First-principles data

1. Mn2Fe3Co6Ge [Immm]: r²SCAN mean distance from Fe to its 8 nearest neighbours 2.466 Å